Simulation summary

DFT (r2SCAN) gives GdGa3O6 (R3, No. 146) (under uniaxial strain of -2.4% in the [0001] direction) a largest local magnetic moment (spin contribution) of 6.897 μB, an E_strain of 4.199 meV atom⁻¹ and a uniaxial tensile stress (negative in compression) of -5.258 GPa.